Q: What does HSE12 give for Rh2Sn3Pb in Fmm2, orthorhombic?
A: The conventional cell volume is 476.5 Å³, the number of formula units Z is 4 and the volume per atom is 19.85 Å³.

Task: estimate the DFT (PBEsol) result for PbHg3S2Te2 in Amm2.
Answer: conventional cell volume (16 atoms) 480.8 Å³

Q: What does LAK give for Ti2MoPt in Fm-3m, cubic?
A: The conventional cell volume is 254.1 Å³, the number of atoms in the cell is 16 and the volume per atom is 15.88 Å³.

Task: estimate the MACE-MPA-0 (machine-learned potential) result for Sr2ZrTiO6 in Pmm2, orthorhombic.
Answer: conventional cell volume 138.0 Å³, number of formula units Z 1 and volume per atom 13.80 Å³

Task: estimate the MACE-MPA-0 (machine-learned potential) result for Mg2TiPN4 in Fmm2, orthorhombic.
Answer: conventional cell volume 371.7 Å³ and number of formula units Z 4

Q: What does r2SCAN meta-GGA give for Eu3(BO3)2F3 in C2/c, monoclinic?
A: The conventional cell volume is 663.0 Å³ and the number of formula units Z is 4.

Task: estimate the HSE06+D3 result for YBiO4 in C2/c, monoclinic.
Answer: conventional cell volume 305.3 Å³ and number of atoms in the cell 24

Q: What does DFT (PBEsol) give for TaSnS2 in P6_3/mmc, hexagonal?
A: The conventional cell volume (Z = 2) is 163.3 Å³.

Task: estimate the r2SCAN+rVV10 result for Ca3SnF4 in P4/mmm, tetragonal.
Answer: conventional cell volume (8 atoms) 139.0 Å³ and volume per atom 17.38 Å³

Task: estimate the r2SCAN meta-GGA result for NiTi2O5 in Cmcm, orthorhombic.
Answer: conventional cell volume (Z = 4) 359.0 Å³ and volume per atom 11.22 Å³

Q: What does r2SCAN meta-GGA give for Cs2Rb3F6 in C2/m, monoclinic?
A: The conventional cell volume (22 atoms) is 581.7 Å³.

Task: estimate the LAK result for Fe2BP3O12 in P6_3/m, hexagonal.
Answer: conventional cell volume (36 atoms) 417.2 Å³